HfO2 (010) [Pbca] on a Sr2B2O5 (101) substrate; r2SCAN+rVV10 with HSE06 band edges; barrier height for holes going from HfO2 to Sr2B2O5: 0.80 eV; barrier height for electrons going from Sr2B2O5 to HfO2: 0.64 eV
LaMn2Si2C (P4/mmm); r²SCAN; shear modulus: 89.7 GPa; Young's modulus of elasticity: 212 GPa; Poisson's ratio ν: 0.18; density ρ: 5.80 g/cc; bulk modulus under hydrostatic loading: 112 GPa; universal anisotropy: 0.01